According to r2SCAN with HSE06 band edges, a vacant oxygen site in BZO (BaZrO$_3$) (space group I4/mcm, tetragonal) (Wyckoff position 4a (0, 0, 0.25)) (remark: further charges may be stable) has a zero-phonon line for hole capture in charge state +1 of 3.40 eV, an average phonon energy for hole capture in charge state +1 of 51 meV and an emission peak energy for radiative hole capture in charge state +1 of 2.29 eV.
According to r2SCAN meta-GGA, BeMoN$_2$ (space group P6$_3$mc, hexagonal) has a m*$_{DOS}$ (electrons) of 2.0 mₑ, a N$_C$ (300 K) of 7.1e+19 cm⁻³, an energy distance from the lowest conduction band to the next of 0.88 eV, a hole effective mass of 0.50 mₑ, a density of states effective mass of holes of 0.49 mₑ and a VB effective density of states at 300 K of 8.7e+18 cm⁻³.
At the r2SCAN+rVV10 level, ZnBeTe$_2$ (space group Pmc2$_1$, orthorhombic) shows a root-mean-square displacement of Zn along one axis at 298 K of 0.112 Å, a root-mean-square displacement of Be along one axis at 298 K of 0.110 Å and a root-mean-square displacement of Te along one axis at 298 K of 0.094 Å.
According to r2SCAN + spin-orbit coupling, Pb3O2(TeO3) (space group Cmc21) has a spin-splitting energy ΔE (VB) of 0.00 meV and a CB spin splitting of 56 meV.
At the r2SCAN meta-GGA level, ordered Sn$_{0.25}$Ge$_{0.75}$Se$_{0.75}$Te$_{0.25}$ (space group Amm2, orthorhombic) ((100)-plane biaxial strain: +1%) shows a median energy of optical transitions of 1.918 eV, an elastic strain energy of 1.163 meV/atom and a direction-averaged in-plane stress σ$_{ip}$ (positive for tension) of 0.851 GPa.
At the r2SCAN meta-GGA level, Sr$_2$InGe$_2$ (space group P4/mbm, tetragonal) shows a volume-normalized absorption cross section of a small nanosphere in water (400–700 nm) of 18 μm²/μm³ and a volume-normalized absorption cross section of a small nanosphere in water (700–1350 nm) of 7.1 μm²/μm³.
At the r2SCAN meta-GGA level, HfPdCu$_4$ (space group F$\bar{4}$3m, cubic) shows a mean Hf Bader volume of 13.2 Å^3, a mean Pd Bader volume of 17.9 Å^3 and a mean Cu Bader volume of 12.2 Å^3.
At the r2SCAN+rVV10 level, Ni(111) on N-ended MoN(11−20) (δ-MoN structure) shows a work of separation W$_{sep}$ of 2.39 J m⁻², a work of adhesion (capped at twice the metal surface energy) of 2.39 J m⁻², a θ$_c$ of 92 degrees and a metal–substrate distance of 0.94 Å.
According to BLYP, TiCrAu$_{10}$ (space group Pmmm, orthorhombic) (1/1 SL) has a net magnetization of 0.40 μB/atom.
At the r2SCAN meta-GGA level, Ta2Cr3Co (space group R-3m) shows a ρλ figure of merit along the worst transport axis of 11.2 ×10⁻¹⁶ Ω m² and a transport spin polarisation of 4 %.
At the r2SCAN+rVV10 level, Cs$_3$RuO$_3$ (space group Cmcm, orthorhombic) shows an average QTAIM charge of Cs of 0.80 e, an average QTAIM charge of Ru of 1.01 e and an average QTAIM charge of O of -1.13 e.
According to r2SCAN+rVV10, CrCo$_2$ (space group Cmcm, orthorhombic) (biaxially strained by +2% in the (001) plane, cell otherwise fixed) has a D(E) averaged from about 0.2 eV below to about 0.2 eV above E$_F$ of 1.096 states/eV per atom, an elastic strain energy of 17.36 meV/atom and a direction-averaged in-plane stress σ$_{ip}$ (positive for tension) of 12.79 GPa.
According to r2SCAN with HSE06 band edges, a nitrogen-for-oxygen substitution in Tb$_3$WO$_6$(BO$_3$) (space group P6$_3$, hexagonal) (6c site (0.13, 0.62, 0.22)) (remark: 4f levels left out) has an E$_{CBM}$ - E(+3/+2) of 4.30 eV, an E(+2/+1) - E$_{VBM}$ of 1.73 eV, an E$_{CBM}$ - E(+2/+1) of 3.13 eV, an E(+1/0) - E$_{VBM}$ of 1.84 eV and an E$_{CBM}$ - E(+1/0) of 3.02 eV.
At the r2SCAN+rVV10 level, CdGa$_4$Sb$_4$Se (space group R3m, rhombohedral) (at 600 kelvin) shows a κ$_L$ along a in a single 100 nm grain of 3.4 W m⁻¹ K⁻¹, a lattice thermal conductivity along the b axis within a single 100 nm grain of 3.4 W m⁻¹ K⁻¹ and a c-axis lattice thermal conductivity of a single 100 nm grain of 1.6 W m⁻¹ K⁻¹.
At the r2SCAN+rVV10 with HSE06 band edges level, Zn vacancy in ZnBr2 (space group I41/acd) shows a ZPL (e⁻ capture at q = -1) of 2.65 eV, a relaxation energy for electron capture in charge state -1 of 1.44 eV, a vertical emission energy for radiative electron capture by the -1 state of 1.21 eV and a 300 K emission peak width (FWHM) for capture of a CBM electron by the -1 charge state of 0.66 eV.
At the r2SCAN meta-GGA level, TiP3TeO12 (space group R3c) shows a Te 5p electron count per atom (filled states) of 1.5, a normalized first moment of the occupied Te 5p projected density of states about E$_F$ of -8.99 eV, an O 2p electron count per atom (filled states) of 4.9 and a normalized first moment of the occupied O 2p projected density of states about E$_F$ of -4.73 eV.
According to r2SCAN+U shifted to the HSE06 gap, InWO$_4$ (space group Cmmm, orthorhombic) has a n(0) of 2.25, an ε$_∞$ of 5.08, a n(589 nm) of 2.40, a long-wavelength birefringence of 0.279, an optical anisotropy Δn (589 nm) of 0.358 and a photon energy hν at the 1 per micron onset of direct absorption of 2.24 eV.
According to r2SCAN meta-GGA, MgFe$_2$ (space group P6$_3$/mmc, hexagonal) has a shortest Fe–Fe distance of 2.47 Å and a shortest Mg–Fe distance of 2.89 Å.
At the HSE06 hybrid DFT level, ZnHfTa$_2$O$_8$ (space group P$\bar{4}$2$_1$m, tetragonal) shows an E$_{form}$ of -2.87 eV atom⁻¹.
According to HSE06 + spin-orbit coupling, electrons in Sr2MgAsP (space group Cmc21) has a maximum PF/τ at 300 K of 4.6 ×10¹⁰ W/(m K² s), a maximum PF/τ at 600 K of 16 ×10¹⁰ W/(m K² s) and a maximum PF/τ at 900 K of 31 ×10¹⁰ W/(m K² s).
At the HSE06 hybrid DFT level, CaMo$_6$Te$_8$ (space group R$\bar{3}$, rhombohedral) shows a calculated band gap of 0.00 eV.
According to DFT-LDA, PdAg$_3$ (space group P6$_3$/mmc, hexagonal) has a V/N of 15.5 Å³/atom.
According to r2SCAN meta-GGA, MgIr (space group C2/m, monoclinic) has a density of states at the Fermi level with spin-orbit coupling of 0.30 per eV per atom and an atomization energy per atom with SOC of 4.43 eV atom⁻¹.
According to r2SCAN meta-GGA, ErCdGa (space group P$\bar{6}$2m, hexagonal) has a volume-normalized absorption cross section of a small nanosphere in water (400–700 nm) of 11 μm²/μm³ and a volume-normalized absorption cross section of a small nanosphere in water (700–1350 nm) of 3.7 μm²/μm³.